crystal, symmetry, method, result
SnGeTe₂, #63, vdW-DF, cell volume V 569.4 Å³; number of formula units Z 4
Co2Sb3, R-3c, PBEsol, volume of the conventional unit cell (hexagonal axes) 559.9 Å³; number of atoms in the cell 30
In2AlAs3, Imm2, r²SCAN, unit cell volume 317.1 Å³; number of atoms in the cell 12
TcMnBr₆, #44, r²SCAN+U+rVV10, cell volume 925.4 Å³; number of formula units Z 4